DFT results

Task: estimate the r²SCAN+U result for Co<sub>2</sub>Fe<sub>2</sub>O<sub>11</sub>Sr<sub>4</sub> in P2/m, #10.
Answer: net magnetic moment 0.00 μB per formula unit

Task: estimate the HSE06 hybrid DFT result for chromium phosphide in I4/mmm, #139.
Answer: net magnetic moment 0.00 μB per formula unit

Task: estimate the r2SCAN meta-GGA result for CaF<sub>4</sub>Hg in P4/mmm, #123.
Answer: net magnetic moment 0.00 μB per formula unit

Q: What does r2SCAN meta-GGA give for V3IrPt2 in P4/mmm?
A: The net magnetic moment is 0.00 μB per formula unit.

Task: estimate the r2SCAN meta-GGA result for K2NiF4-type F<sub>4</sub>MgRb<sub>2</sub> in I4/mmm, #139.
Answer: net magnetic moment 0.00 μB per formula unit

Q: What does r²SCAN+rVV10 give for InSb<sub>4</sub>Te<sub>7</sub> in P-3m1, #164?
A: The net magnetic moment is 0.00 μB per formula unit.

Task: estimate the r2SCAN meta-GGA result for Be<sub>2</sub>MgO<sub>3</sub> in P6<sub>1</sub>, #169.
Answer: net magnetic moment 0.00 μB per formula unit

Task: estimate the AM05 result for O<sub>4</sub>RuTi in Cmmm, #65 (remark: other calculations of this phase find no net moment).
Answer: net magnetic moment 1.02 μB per formula unit

Task: estimate the r2SCAN meta-GGA result for Heusler Pd2HfAl in Fm-3m.
Answer: net magnetic moment 0.00 μB per formula unit

Task: estimate the r²SCAN+rVV10 result for CsGdBeTe3 in Cmcm.
Answer: net magnetic moment 0.00 μB per formula unit

Task: estimate the LDA+U result for Cr<sub>2</sub>I<sub>2</sub>OTe in Pmm2, #25 (remark: another spin order may be lower).
Answer: net magnetic moment 6.46 μB per formula unit

Q: What does r²SCAN+rVV10 give for AuCuIn<sub>2</sub>Se<sub>4</sub> in P-42m, #111?
A: The net magnetic moment is 0.00 μB per formula unit.

Q: What does r2SCAN meta-GGA give for Tl<sub>2</sub>CO<sub>3</sub>·H<sub>2</sub>O in Cm, #8?
A: The net magnetic moment is 0.00 μB per formula unit.

Task: estimate the GGA-PBE result for As<sub>3</sub>Mn<sub>4</sub>Sb in P-6m2, #187.
Answer: net magnetic moment 11.79 μB per formula unit

Q: What does r²SCAN+rVV10 give for K<sub>2</sub>Pb<sub>2</sub>Se<sub>2</sub>Te in C2/c, #15?
A: The net magnetic moment is 0.00 μB per formula unit.

Q: What does HSE06 hybrid DFT give for Al<sub>4</sub>Mg<sub>3</sub>O<sub>9</sub> in Cmm2, #35?
A: The net magnetic moment is 0.00 μB per formula unit.